We ran r2SCAN meta-GGA on PdScSi (space group P-62m) and found that its unit cell volume is 147.1 Å³ and its number of formula units Z is 3.
We ran r2SCAN meta-GGA on SrCaSn2O6 (space group Imm2) and found that its cell volume is 259.5 Å³, its number of formula units Z is 2 and its volume per atom is 12.97 Å³.
When LiCaAu (space group F-43m) is calculated with r2SCAN meta-GGA, the unit cell volume is 310.9 Å³ and the number of atoms in the cell is 12.
We ran r2SCAN meta-GGA on Al4Zn2AuCa (space group P4/mmm) and found that its unit cell volume is 150.5 Å³ and its number of atoms in the cell is 8.
We ran r2SCAN meta-GGA on LaPtAlSi2 (space group I4mm) and found that its cell volume is 190.7 Å³ and its number of atoms in the cell is 10.
When Hf2Ni2Sn (space group P4/mbm) is calculated with DFT (PBE), the volume of the conventional unit cell (10 atoms) is 170.0 Å³.
When zircon-type calcium chromate is calculated with r2SCAN meta-GGA, the volume of the conventional unit cell (Z = 4) is 326.9 Å³.
We ran PET-OMat-S (machine-learned potential) on In4PSb3 (space group P3m1) and found that its conventional cell volume is 271.8 Å³ and its number of formula units Z is 1.
We ran DFT (PBEsol) on NiPt5GeSi2 (space group I-4m2) and found that its cell volume is 273.9 Å³, its number of atoms in the cell is 18 and its volume per atom is 15.21 Å³.
When Pb2ZrO5 (space group P21/c) is calculated with r2SCAN+rVV10, the cell volume V (64 atoms) is 910.1 Å³.
When Ga4P3As (space group P3m1) is calculated with GFN1-xTB (tight binding), the unit-cell volume is 182.9 Å³ and the number of formula units Z is 1.
When chalcopyrite BeCN2 (space group I-42d) is calculated with HSE06 hybrid DFT, the volume of the conventional unit cell is 96.28 Å³ and the number of atoms in the cell is 16.
When AuAg2Pd6Mg3 (space group C2/m) is calculated with PET-OMAD-S (machine-learned potential), the volume of the unit cell (Z = 2) is 370.9 Å³.
When IrRuTi4Si4 (space group C2/m) is calculated with r2SCAN meta-GGA, the conventional cell volume (Z = 2) is 294.0 Å³.
When Zn4Au2Pt3Rh3 (space group I4/mmm) is calculated with r2SCAN meta-GGA, the cell volume V is 347.8 Å³ and the number of formula units Z is 2.
When BiScO4 (space group C2/c) is calculated with HSE06 hybrid DFT, the cell volume V (Z = 4) is 286.5 Å³ and the volume per atom is 11.94 Å³.
We ran r2SCAN meta-GGA on PtLa2As2 (space group P63/mmc) and found that its cell volume V (10 atoms) is 254.2 Å³.
When indium monosulfide (InS) (space group P63/mmc) is calculated with PBE+D3(BJ), the cell volume V (Z = 4) is 210.9 Å³.
We ran MS1 on AlInSb2 (space group R3m) and found that its volume of the unit cell (hexagonal axes) is 388.3 Å³ and its number of formula units Z is 3.
When ZnCaSbH (space group R-3m) is calculated with r2SCAN meta-GGA, the volume of the conventional unit cell (hexagonal axes) is 504.6 Å³ and the number of formula units Z is 6.
We ran HSE06 hybrid DFT on HgLaAsO (space group P4/nmm) and found that its cell volume is 166.3 Å³ and its number of atoms in the cell is 8.
When In3Na (space group I4/mmm) is calculated with WC, the unit cell volume is 197.6 Å³ and the number of formula units Z is 2.
We ran PET-MAD-S 1.6 (machine-learned potential) on SnAgMgLi (space group F-43m) and found that its unit cell volume is 297.6 Å³ and its number of formula units Z is 4.
We ran PET-MAD-S 1.6 (machine-learned potential) on ScB3N4 (space group Pm) and found that its unit-cell volume is 65.23 Å³ and its number of formula units Z is 1.
When InAu (space group I41/amd) is calculated with DFT (PBEsol), the unit-cell volume (8 atoms) is 158.1 Å³.
When AgCaTeF (space group P4/nmm) is calculated with PET-MAD-S 1.6 (machine-learned potential), the unit cell volume (8 atoms) is 167.7 Å³.
When Sc2Sr3O5F2 (space group I4/mmm) is calculated with HSE06 hybrid DFT, the unit-cell volume (Z = 2) is 350.9 Å³ and the volume per atom is 14.62 Å³.
We ran r2SCAN+rVV10 on TlF4 (space group C2/m) and found that its cell volume V is 308.6 Å³ and its number of atoms in the cell is 20.
We ran r2SCAN meta-GGA on Ga2MoTa8Ge (space group Cccm) and found that its volume of the conventional unit cell (48 atoms) is 810.7 Å³.
We ran SevenNet-0 (machine-learned potential) on ordered Mg0.8Zn0.2Y (space group P4/mmm) and found that its cell volume V (10 atoms) is 264.5 Å³ and its volume per atom is 26.45 Å³.
We ran PET-MAD-S 1.6 (machine-learned potential) on Na2GaAlO4 (space group I-4) and found that its cell volume V is 199.8 Å³ and its number of atoms in the cell is 16.
When TiGaAuS4 (space group P21/c) is calculated with r2SCAN+rVV10, the unit cell volume is 1188 Å³ and the number of atoms in the cell is 56.